Q: What does PET-MAD-S 1.6 (machine-learned potential) give for Al1 As1 N1 P1 (space group #25)?
A: The cell volume V (4 atoms) is 61.75 Å³.

Q: What does PBEsol give for Pt5 Sn1 (space group #2)?
A: The cell volume V is 94.35 Å³ and the number of atoms in the cell is 6.

Q: What does MACE-MPA-0 (machine-learned potential) give for Ge1 Mn3 (space group #225)?
A: The cell volume V is 192.2 Å³ and the number of atoms in the cell is 16.

Q: What does r2SCAN give for Mn2Ni3Ir3 (space group Pmmm)?
A: The cell volume V is 100.5 Å³ and the number of atoms in the cell is 8.

Task: estimate the r2SCAN+rVV10 result for C4 Sb1 Th3 (space group #121).
Answer: cell volume V 323.4 Å³ and number of formula units Z 2

Task: estimate the rVV10 result for V5CrFe4 (space group P4/mmm) (remark: doubtful).
Answer: cell volume V (Z = 1) 121.1 Å³ and volume per atom 12.11 Å³

Q: What does r2SCAN give for LaPtGa (space group P-62m)?
A: The cell volume V is 195.1 Å³, the number of formula units Z is 3 and the volume per atom is 21.67 Å³.

Task: estimate the SevenNet-l3i5 (machine-learned potential) result for C1 Ga2 Ge1 Mn4 (space group #164).
Answer: cell volume V 100.1 Å³ and number of atoms in the cell 8

Q: What does r2SCAN give for Pb1 Se6 Sn5 (space group #12)?
A: The cell volume V is 661.7 Å³ and the number of atoms in the cell is 24.

Task: estimate the PBEsol result for Ni4Au2Cu3 (space group C2/m).
Answer: cell volume V 219.0 Å³ and number of formula units Z 2

Q: What does PBEsol give for Au2 La1 Pb2 (space group #139)?
A: The cell volume V is 261.1 Å³ and the number of atoms in the cell is 10.

Q: What does r2SCAN give for NiAs-type RhBi (space group P63/mmc)?
A: The cell volume V (Z = 2) is 84.05 Å³.

Task: estimate the r2SCAN+D3(BJ)-ATM result for Mo2 Ta1 Ti1 (space group #65).
Answer: cell volume V 129.2 Å³, number of atoms in the cell 8 and volume per atom 16.15 Å³

Task: estimate the optB88-vdW result for Ge2 Hf1 Ni2 (space group #139).
Answer: cell volume V (Z = 2) 150.1 Å³

Task: estimate the vdW-DF2 result for seligmannite (PbCuAsS3).
Answer: cell volume V (24 atoms) 632.2 Å³ and volume per atom 26.34 Å³

Q: What does PBEsol give for wolframite-type InVO4 (space group P2/c)?
A: The cell volume V is 131.7 Å³ and the number of formula units Z is 2.

Task: estimate the MACE-MPA-0 (machine-learned potential) result for cubic TiAl3.
Answer: cell volume V (4 atoms) 62.10 Å³

Task: estimate the r2SCAN result for Hf1 N4 Zr2 (space group #122).
Answer: cell volume V 439.0 Å³ and number of formula units Z 4

Task: estimate the vdW-DF-C09 result for Ba1 Ga1 Li2 (space group #166).
Answer: cell volume V (hexagonal axes, Z = 3) 313.8 Å³ and volume per atom 26.15 Å³

Task: estimate the r2SCAN+U result for Cl5 I3 Pu3 (space group #189).
Answer: cell volume V 416.1 Å³ and number of formula units Z 1

Q: What does BEEF-vdW give for tetragonal SrMoO4?
A: The cell volume V (Z = 4) is 371.3 Å³ and the volume per atom is 15.47 Å³.

Q: What does PBE give for Ge1 Sb1 Sc1 Te4 (space group #67)?
A: The cell volume V is 860.3 Å³, the number of atoms in the cell is 28 and the volume per atom is 30.72 Å³.

Task: estimate the PBEsol result for Al5 Co2 Ni2 Ru1 (space group #160).
Answer: cell volume V (hexagonal axes, 30 atoms) 356.6 Å³

Q: What does N12 give for Au1 La1 Mg1 Pt1 (space group #160)?
A: The cell volume V (hexagonal axes) is 263.7 Å³ and the number of formula units Z is 3.

Q: What does r2SCAN give for F6 K4 Mg1 (space group #167)?
A: The cell volume V (hexagonal axes, Z = 6) is 1079 Å³.

Q: What does r2SCAN give for C1 N1 Nb1 Zr1 (space group #123)?
A: The cell volume V (Z = 1) is 47.10 Å³ and the volume per atom is 11.78 Å³.

Q: What does HSE06 give for Os1 Re1 Ta1 Ti1 (space group #216)?
A: The cell volume V (16 atoms) is 245.8 Å³ and the volume per atom is 15.36 Å³.

Task: estimate the r2SCAN+rVV10 result for C6H4BrHgNO2 (space group #15).
Answer: cell volume V (Z = 8) 1465 Å³

Task: estimate the rev-vdW-DF2 result for MnSnCl6 (space group R3).
Answer: cell volume V (hexagonal axes, 24 atoms) 606.1 Å³

Q: What does PET-OMat-S (machine-learned potential) give for CsCl-type ScAl?
A: The cell volume V (2 atoms) is 38.64 Å³.

Task: estimate the r2SCAN result for Cu2 Sn1 (space group #194).
Answer: cell volume V 94.03 Å³, number of formula units Z 2 and volume per atom 15.67 Å³

Task: estimate the r2SCAN result for C1 Si2 Sn1 (space group #160).
Answer: cell volume V (hexagonal axes, Z = 3) 216.4 Å³